At the r2SCAN+U level, terbium manganese oxide (TbMnO₄) (#141) shows a unit cell volume of 316.6 Å³ and a number of atoms in the cell of 24.